According to r2SCAN+rVV10 with HSE06 band edges, P213 PdGa(110) on R3m GeTe(11-20) (remark: this method failed a lab check: a barrier's change between two metals on one substrate) has an n-SBH of 0.82 eV.